Simulation summary

## cubic Rb2TeCl6(111) covered by cubic Li2S(111)
r2SCAN+rVV10 results
ideal work of separation: 0.327 J/m2
shortest nearest-neighbor distance across the interface: 2.63 Å
interface dipole barrier: 0.469 eV

## half-Heusler HoNiSb(110) covered by orthorhombic La2TiO5(001)
r2SCAN+rVV10 results
ideal work of separation: 1.47 J/m2
shortest nearest-neighbor distance across the interface: 2.03 Å
interface dipole barrier: -1.44 eV

## Fm-3m Ir2P(100) on Fm-3m Cu(100), fit 2
r2SCAN+rVV10 results
ideal work of separation: 4.42 J/m2
shortest nearest-neighbor distance across the interface: 2.54 Å
contact potential difference (CPD): 0.533 eV

## Fm-3m NbN(100) on Fm-3m MgO(100)
r2SCAN+rVV10 results
remark: this method failed a lab check: work of separation
ideal work of separation: 0.650 J/m2

## tetragonal HfO2(001) covered by α-Cr2O3(0001)
r2SCAN+rVV10 results
ideal work of separation: 0.94 J/m2
shortest nearest-neighbor distance across the interface: 1.97 Å
interface dipole barrier: -0.46 eV

## half-Heusler YNiSb(110) covered by fcc Co(110)
r2SCAN+rVV10 results
remark: this method failed a lab check: work of separation
ideal work of separation: 2.82 J/m2

## perovskite YScO3(110) covered by triclinic HfZrO4(001) [baddeleyite (001)]
r2SCAN+rVV10 results
ideal work of separation: 2.37 J/m2
shortest nearest-neighbor distance across the interface: 1.98 Å
interface dipole barrier: 2.19 eV

## cubic K2SnCl6(110) covered by rhombohedral NiS(02-21)
r2SCAN+rVV10 results
remark: this method failed a lab check: work of separation
ideal work of separation: 0.23 J/m2